DFT results

With r2SCAN+rVV10, we obtain for monoclinic La₂FeRhTe₆ [P2₁/c, #14] a unit cell volume of 1086 Å³ and a number of formula units Z of 4.
With B3PW91, we obtain for tetragonal InO [I4/mmm, #139] a unit-cell volume of 146.6 Å³ and a number of formula units Z of 4.
With HSE06, we obtain for orthorhombic Ag₃SbS₄ [Pmn2₁, #31] a unit cell volume of 394.2 Å³ and a number of formula units Z of 2.
Calculations on columbite-type NiNb₂O₆ with HSEsol yield a unit cell volume of 390.2 Å³ and a number of formula units Z of 4.
With MACE-MPA-0 (machine-learned potential), we obtain for rhombohedral KAg₂PCl₆ [R3, #146] a cell volume V (hexagonal axes, Z = 3) of 935.1 Å³.
With r2SCAN, we obtain for triclinic SbAs₇ [P1, #1] a volume of the unit cell of 203.8 Å³, a number of formula units Z of 1 and a volume per atom of 25.47 Å³.
With HSE06+D3, we obtain for ZrSnTe4 [Cmc21] a unit cell volume (Z = 4) of 697.9 Å³.
With r2SCAN+U, we obtain for K2Fe(SeO4)2·2H2O [P-1] a cell volume (19 atoms) of 240.2 Å³.
Calculations on orthorhombic KO₂Cl [Cmcm, #63] with r2SCAN yield a volume of the unit cell (16 atoms) of 285.6 Å³ and a volume per atom of 17.85 Å³.
Calculations on cubic Sr₂Ge [Fm3̄m, #225] with PBEsol yield a conventional cell volume of 434.6 Å³ and a number of formula units Z of 4.
With r2SCAN, we obtain for orthorhombic Al₅GaP₅As [Pmm2, #25] a volume of the conventional unit cell of 250.6 Å³, a number of formula units Z of 1 and a volume per atom of 20.88 Å³.
With HSE06, we obtain for Rb2InBiBrCl5 [P1] a volume of the unit cell (10 atoms) of 370.9 Å³.
Calculations on CaPbScIn [F-43m] with PBEsol yield a unit cell volume of 404.9 Å³, a number of atoms in the cell of 16 and a volume per atom of 25.31 Å³.
With r2SCAN, we obtain for orthorhombic Gd₂Ru₅B₄ [Fmmm, #69] a volume of the unit cell (Z = 4) of 605.9 Å³.
With r2SCAN, we obtain for trigonal Y₃BCF [P3̄m1, #164] a cell volume (Z = 2) of 214.3 Å³.
With r2SCAN, we obtain for rhombohedral Hf₂SnN [R3̄m, #166] a conventional cell volume (hexagonal axes) of 201.6 Å³ and a number of formula units Z of 3.
Calculations on monoclinic As₂S₃ [C2/m, #12] with PBE+D3(BJ) yield a volume of the conventional unit cell (20 atoms) of 409.7 Å³.
With r2SCAN, we obtain for tetragonal Ni₆SnSe₂ [I4mm, #107] a conventional cell volume (18 atoms) of 249.4 Å³ and a volume per atom of 13.86 Å³.
With r2SCAN+rVV10, we obtain for orthorhombic CsRbPdS₂ [Imm2, #44] a unit cell volume of 273.4 Å³, a number of formula units Z of 2 and a volume per atom of 27.34 Å³.
Calculations on rhombohedral KBrF₆ [R3̄m, #166] with PBEsol yield a cell volume V (hexagonal axes, Z = 3) of 372.0 Å³.
With LDA, we obtain for A15 Nb₃Sn a conventional cell volume (Z = 2) of 143.4 Å³.
Calculations on orthorhombic In₃GaSb₄ [Amm2, #38] with r2SCAN yield a volume of the unit cell of 568.7 Å³, a number of formula units Z of 2 and a volume per atom of 35.54 Å³.
With SCAN, we obtain for wurtzite GaSb [P63mc] a cell volume V of 114.5 Å³, a number of formula units Z of 2 and a volume per atom of 28.64 Å³.
Calculations on Cs2CaMgAs2 [P-4m2] with r2SCAN+rVV10 yield a unit cell volume of 198.7 Å³ and a number of atoms in the cell of 6.
Calculations on Ti2Pb [Cmcm] with PBEsol yield a volume of the conventional unit cell of 222.3 Å³ and a number of atoms in the cell of 12.
With PBEsol, we obtain for orthorhombic Mg₃ZnO₄ [Pmm2, #25] a unit cell volume of 89.00 Å³ and a number of formula units Z of 1.
With PBE, we obtain for C15 SrIr₂ a unit-cell volume of 465.7 Å³, a number of formula units Z of 8 and a volume per atom of 19.41 Å³.
Calculations on monoclinic ZnAl₂TaS₆ [P2/m, #10] with r2SCAN+rVV10 yield a cell volume V of 1469 Å³ and a number of atoms in the cell of 80.
With r2SCAN, we obtain for Ta2FeB7 [R-3m] a unit cell volume (hexagonal axes, 60 atoms) of 507.6 Å³ and a volume per atom of 8.460 Å³.
Calculations on Ta6CuP2 [P-62m] with TM yield a unit cell volume of 140.7 Å³ and a number of formula units Z of 1.
Calculations on orthorhombic Ti₅TaCo₆ [Cmmm, #65] with PBEsol yield a unit cell volume (Z = 2) of 308.8 Å³.
Calculations on orthorhombic MnVAlSn₂ [Cmce, #64] with PBE yield a cell volume V (Z = 8) of 709.2 Å³ and a volume per atom of 17.73 Å³.